DFT results

MnPt4Zn3 [Pmmm] was studied in MACE-MPA-0 (machine-learned potential), where its unit-cell volume (Z = 1) equals 117.4 Å³. Rb2PdI2Br4 [I4/mmm] was studied in r2SCAN+rVV10, where its cell volume V (Z = 2) equals 601.2 Å³. Within SG4, BaPdInZn2 [I4mm] is found to have a volume of the unit cell (10 atoms) of 228.7 Å³. In2GaAlP4 [Pmm2] was studied in PET-MAD-S 1.6 (machine-learned potential), where its conventional cell volume (8 atoms) equals 183.3 Å³.